Calculated properties

When YFeO3 in Imma is calculated with MACE-MPA-0 (machine-learned potential), the volume of the unit cell (20 atoms) is 239.1 Å³.

We ran DFT-PBEsol on Re2C in P63/mmc and found that its conventional cell volume (Z = 2) is 68.34 Å³ and its volume per atom is 11.39 Å³.

When PtSeTe in P3m1, no. 156 is calculated with DFT-PBEsol, the conventional cell volume is 65.55 Å³ and the number of atoms in the cell is 3.

We ran PET-OMat-S (machine-learned potential) on K2La2SiC3O12 in Pm and found that its volume of the conventional unit cell (Z = 1) is 294.2 Å³.

We ran r²SCAN+rVV10 on CuNiZn₂ in P4/mmm, no. 123 and found that its cell volume V (Z = 1) is 47.51 Å³.

When BiSeBr in P21/m is calculated with PET-OMat-S+D3(BJ) (machine-learned potential), the unit cell volume is 188.8 Å³, the number of atoms in the cell is 6 and the volume per atom is 31.47 Å³.

We ran DFT (r2SCAN) on RuCuPtAl in F-43m and found that its volume of the conventional unit cell is 223.1 Å³ and its number of atoms in the cell is 16.

We ran MACE-MPA-0 (machine-learned potential) on ZnIn₂O₄ (zinc indate) in Cmcm, no. 63 and found that its unit cell volume (28 atoms) is 339.5 Å³ and its volume per atom is 12.13 Å³.